DFT results

| Formula | Space group | Theory | Mean distance d_avg of the 6 nearest atoms from the Sn site [Å] |
|---|---|---|---|
| SnMnS3 | P21/m | DFT (PBEsol) | 2.799 |